First-principles data

Q: What does DFT-r2SCAN give for Co4P6N12O (No. 217) (remark: not the ground state)?
A: The total magnetic moment per formula unit is 12.00 μB.

Task: estimate the DFT-r2SCAN result for TiRu3Os2Al4 (No. 123).
Answer: total magnetic moment per formula unit 0.00 μB

Task: estimate the DFT-r2SCAN result for LaCdSnSb (P4/nmm).
Answer: total magnetic moment per formula unit 0.00 μB

Q: What does DFT-r2SCAN give for LaEuO2I2 (No. 99) (remark: the magnetic order is undecided)?
A: The total magnetic moment per formula unit is 6.0 μB.